Crystal; Space group; Method; Volume by a learned potential, on a structure that it relaxed and DFT didn't [Å³ per atom]; Formation energy by a learned potential, on a structure that it relaxed and DFT didn't [eV per atom]; Energy above rivals by a learned potential, on a structure that it relaxed and DFT didn't [meV per atom]
Zr3Ta2Ga3B; #193; a learned potential, on a structure that the potential relaxed and DFT didn't; 16.94; -0.602; 53